DFT results

ZnNiTe2 in P-3m1; GGA-PBEsol; unit cell volume (Z = 1) 80.33 Å³; volume per atom 20.08 Å³
TaPtCoAl in P4mm; MS-B86bl; volume of the conventional unit cell (Z = 1) 54.96 Å³
HfMnSb2 in P-3m1; r²SCAN; volume of the unit cell (4 atoms) 93.72 Å³
Cs3Rb2CuSb2 in R-3m; r²SCAN; unit cell volume (hexagonal axes, 24 atoms) 1014 Å³
zinc germanium nitride in R3m; PBEsol+D3(BJ); unit cell volume (hexagonal axes, 12 atoms) 137.2 Å³
CuCl4 in P21/c; r²SCAN; cell volume (Z = 4) 499.0 Å³
Ca3MnC4 in C2/m; HSEsol; cell volume (16 atoms) 249.2 Å³
tungsten digermanide in I4/mmm; r²SCAN; cell volume V 90.34 Å³; number of atoms in the cell 6; volume per atom 15.06 Å³
Na2AlBSe4 in I-4; GGA-PBEsol; volume of the conventional unit cell (16 atoms) 362.0 Å³
Pb2GaVO6 in Pmm2; GGA-PBEsol; conventional cell volume 131.2 Å³; number of atoms in the cell 10
TlAu3I4 in P-1; r²SCAN; unit-cell volume (Z = 1) 291.3 Å³; volume per atom 36.41 Å³
SrLaPd6Au4 in Immm; AM05; unit-cell volume (Z = 2) 455.5 Å³